Calculated properties

According to r²SCAN, the (110) surface of MgRuAl2 [Fm-3m] (remark: on (110), nearest to Ru) has an E_a(H2(g) dissociative adsorption, r2SCAN) of 0.08 eV and a r2SCAN TS energy for H2 dissociation relative to the gas-phase molecule and clean surface of 0.08 eV.
At the r²SCAN level, the (010) surface of ScInS3 [Cmc21] (remark: on (010), next to In and S) shows an E_a(H2(g) dissociative adsorption, r2SCAN) of 1.766 eV, a r2SCAN dissociative adsorption energy of H2 (adjacent fragments) of 0.78 eV and a r2SCAN TS energy for H2 dissociation relative to the gas-phase molecule and clean surface of 1.77 eV.
At the r²SCAN level, Hf4GaN2 (130) [Cmcm] (remark: on (130), with the saddle 0.34 eV below the gas) shows an E_a(H2(g) dissociative adsorption, r2SCAN) of 0 eV.